{"formula": "Ca2BiNbO6", "sg": "Cmc21", "xc": "DFT-r2SCAN", "conduction-band density-of-states effective mass [mₑ]": 2.7, "effective density of states for electrons at T = 300 K [per cm³]": 1.1e+20, "energy separation to the next conduction band [eV]": 0.54, "effective mass of a hole (m*_h) [mₑ]": 4.5, "hole density-of-states effective mass [mₑ]": 6.4, "effective DOS N_v (T = 300 K) [per cm³]": 4e+20}
{"formula": "triclinic C17H15N3S2", "sg": "P-1", "xc": "r2SCAN+rVV10", "conduction-band density-of-states effective mass [mₑ]": 5.6, "effective density of states for electrons at T = 300 K [per cm³]": 3.3e+20, "energy separation to the next conduction band [eV]": 0.02, "effective mass of a hole (m*_h) [mₑ]": 32, "hole density-of-states effective mass [mₑ]": 15, "effective DOS N_v (T = 300 K) [per cm³]": 1.4e+21}
{"formula": "orthorhombic Ru2Ge3", "sg": "Pbcn", "xc": "DFT-r2SCAN", "conduction-band density-of-states effective mass [mₑ]": 3.0, "effective density of states for electrons at T = 300 K [per cm³]": 1.3e+20, "energy separation to the next conduction band [eV]": 0.00, "effective mass of a hole (m*_h) [mₑ]": 0.26, "hole density-of-states effective mass [mₑ]": 0.29, "effective DOS N_v (T = 300 K) [per cm³]": 3.9e+18}
{"formula": "triclinic C4H7N7O4", "sg": "P-1", "xc": "r2SCAN+rVV10", "conduction-band density-of-states effective mass [mₑ]": 8.0, "effective density of states for electrons at T = 300 K [per cm³]": 5.7e+20, "energy separation to the next conduction band [eV]": 0.01, "effective mass of a hole (m*_h) [mₑ]": 8.5, "hole density-of-states effective mass [mₑ]": 7.2, "effective DOS N_v (T = 300 K) [per cm³]": 4.8e+20}
{"formula": "AcNiPuS4", "sg": "P-1", "xc": "DFT-r2SCAN", "conduction-band density-of-states effective mass [mₑ]": 6.8, "effective density of states for electrons at T = 300 K [per cm³]": 4.4e+20, "spacing of the two lowest conduction bands in the spin channel of the CBM [eV]": 0.00, "effective mass of a hole (m*_h) [mₑ]": 1.0, "hole density-of-states effective mass [mₑ]": 1.7, "effective DOS N_v (T = 300 K) [per cm³]": 5.4e+19}
{"formula": "orthorhombic NaBa3Eu3Si6O20", "sg": "Ama2", "xc": "DFT-r2SCAN", "conduction-band density-of-states effective mass [mₑ]": 11, "effective density of states for electrons at T = 300 K [per cm³]": 8.7e+20, "spacing of the two lowest conduction bands in the spin channel of the CBM [eV]": 0.00, "energy offset to the CBM of the other spin channel [eV]": 3.87, "effective mass of a hole (m*_h) [mₑ]": 24, "hole density-of-states effective mass [mₑ]": 7.2}
{"formula": "tetragonal Y2Cr2O7", "sg": "I4_1/a", "xc": "r2SCAN+U", "conduction-band density-of-states effective mass [mₑ]": 2.0, "effective density of states for electrons at T = 300 K [per cm³]": 7.3e+19, "spacing of the two lowest conduction bands in the spin channel of the CBM [eV]": 0.16, "energy offset to the CBM of the other spin channel [eV]": 1.67, "effective mass of a hole (m*_h) [mₑ]": 3.3, "hole density-of-states effective mass [mₑ]": 6.4}
{"formula": "monoclinic Na2Cr3NbSe8", "sg": "P2/m", "xc": "DFT-r2SCAN", "conduction-band density-of-states effective mass [mₑ]": 3.2, "effective density of states for electrons at T = 300 K [per cm³]": 1.4e+20, "spacing of the two lowest conduction bands in the spin channel of the CBM [eV]": 0.05, "effective mass of a hole (m*_h) [mₑ]": 0.48, "hole density-of-states effective mass [mₑ]": 1.5, "effective DOS N_v (T = 300 K) [per cm³]": 4.5e+19}
{"formula": "Rb3Na(SeO3)2", "sg": "P-3m1", "xc": "DFT-r2SCAN", "conduction-band density-of-states effective mass [mₑ]": 2.2, "effective density of states for electrons at T = 300 K [per cm³]": 8.4e+19, "energy separation to the next conduction band [eV]": 0.63, "effective mass of a hole (m*_h) [mₑ]": 13, "hole density-of-states effective mass [mₑ]": 14, "effective DOS N_v (T = 300 K) [per cm³]": 1.3e+21}
{"formula": "triclinic C24H26Cr", "sg": "P-1", "xc": "r2SCAN+rVV10", "conduction-band density-of-states effective mass [mₑ]": 11, "effective density of states for electrons at T = 300 K [per cm³]": 8.8e+20, "spacing of the two lowest conduction bands in the spin channel of the CBM [eV]": 0.37, "effective mass of a hole (m*_h) [mₑ]": 18, "hole density-of-states effective mass [mₑ]": 11, "effective DOS N_v (T = 300 K) [per cm³]": 9.3e+20}
{"formula": "YHBrCl", "sg": "P-6m2", "xc": "r2SCAN+rVV10", "conduction-band density-of-states effective mass [mₑ]": 5.4, "effective density of states for electrons at T = 300 K [per cm³]": 3.1e+20, "energy separation to the next conduction band [eV]": 0.02, "effective mass of a hole (m*_h) [mₑ]": 2.6, "hole density-of-states effective mass [mₑ]": 4.8, "effective DOS N_v (T = 300 K) [per cm³]": 2.6e+20}
{"formula": "monoclinic Rb2Nd2HfS6", "sg": "C2/m", "xc": "r2SCAN+rVV10", "conduction-band density-of-states effective mass [mₑ]": 0.94, "effective density of states for electrons at T = 300 K [per cm³]": 2.3e+19, "energy separation to the next conduction band [eV]": 0.25, "effective mass of a hole (m*_h) [mₑ]": 1.0, "hole density-of-states effective mass [mₑ]": 1.9, "effective DOS N_v (T = 300 K) [per cm³]": 6.7e+19}
{"formula": "monoclinic K2Cd2IrO6", "sg": "C2/m", "xc": "DFT-r2SCAN", "conduction-band density-of-states effective mass [mₑ]": 3.6, "effective density of states for electrons at T = 300 K [per cm³]": 1.7e+20, "spacing of the two lowest conduction bands in the spin channel of the CBM [eV]": 0.26, "effective mass of a hole (m*_h) [mₑ]": 2.9, "hole density-of-states effective mass [mₑ]": 6.5, "effective DOS N_v (T = 300 K) [per cm³]": 4.1e+20}
{"formula": "orthorhombic CuP4N7", "sg": "Pmn2_1", "xc": "DFT-r2SCAN", "conduction-band density-of-states effective mass [mₑ]": 4.2, "effective density of states for electrons at T = 300 K [per cm³]": 2.1e+20, "energy separation to the next conduction band [eV]": 0.00, "effective mass of a hole (m*_h) [mₑ]": 2.9, "hole density-of-states effective mass [mₑ]": 8.2, "effective DOS N_v (T = 300 K) [per cm³]": 5.9e+20}
{"formula": "monoclinic AuPCl4", "sg": "P2_1/c", "xc": "r2SCAN+rVV10", "conduction-band density-of-states effective mass [mₑ]": 1.3, "effective density of states for electrons at T = 300 K [per cm³]": 3.9e+19, "energy separation to the next conduction band [eV]": 0.00, "effective mass of a hole (m*_h) [mₑ]": 0.81, "hole density-of-states effective mass [mₑ]": 1.9, "effective DOS N_v (T = 300 K) [per cm³]": 6.7e+19}
{"formula": "NiMnTeO6", "sg": "P42nm", "xc": "r2SCAN+U", "conduction-band density-of-states effective mass [mₑ]": 0.48, "effective density of states for electrons at T = 300 K [per cm³]": 8.2e+18, "spacing of the two lowest conduction bands in the spin channel of the CBM [eV]": 0.08, "energy offset to the CBM of the other spin channel [eV]": 1.11, "effective mass of a hole (m*_h) [mₑ]": 2.3, "hole density-of-states effective mass [mₑ]": 4.2}